Simulation summary

C54 TiGe2 in Fddd by SCAN => calculated E_gap 0.00 eV; vs measured: band gap 0 eV (metallic, no gap)
Zr3MgN in Pmmm, orthorhombic by optB88-vdW => calculated E_gap 0.00 eV